Pb2ZrTiO6 (I4mm) by harmonic phonons in HSE06 (as a correction to r2SCAN's) => mean phonon frequency by HSE06 293 cm⁻¹, zero-point energy by HSE06 54.5 meV per atom, lowest phonon among the waves that double the cell (negative if imaginary) by HSE06 24 cm⁻¹, top of the phonon spectrum by HSE06 825 cm⁻¹, mean force constant of Zr by HSE06 378 N/m, mean frequency of Zr's vibrations by HSE06 229 cm⁻¹